Simulation summary

When an interstitial hydrogen atom in Ti3Sn7O20 (space group Cmmm, #65) is calculated with r2SCAN with HSE06 band edges (remark: further charges may be stable), the unpaired electrons (charge +1) is 0.00 and the unpaired electrons (charge 0) is 1.

We ran r2SCAN+rVV10 with HSE06 band edges on an interstitial nitrogen atom in rhombohedral GeTe and found that its unpaired electrons (charge 0) is 1, its unpaired electrons (charge -1) is 0.00 and its unpaired electrons (charge -3) is 0.00.

We ran r2SCAN with HSE06 band edges on Se vacancy in La2Ag2O2TeSe (space group P4mm) and found that its unpaired electrons (charge +2) is 0.00, its unpaired electrons (charge +1) is 1, its unpaired electrons (charge 0) is 0.00 and its unpaired electrons (charge -1) is 1.

We ran r2SCAN with HSE06 band edges on Li on Sr's site in Sr2NbN3 (space group C2/c) (site 8f at 0.24 0.2 0.86) and found that its unpaired electrons (charge +2) is 1, its unpaired electrons (charge +1) is 0.00, its unpaired electrons (charge 0) is 1 and its unpaired electrons (charge -1) is 0.00.